Computed values

PET-OMat-S (machine-learned potential) predicts that monoclinic Pb2P2S7 (C2, No. 5) (remark: doubtful: it relaxed to a cell whose proportions differ from the given one's by over 8%) has a volume of the conventional unit cell of 607.1 Å³ and a number of atoms in the cell of 22.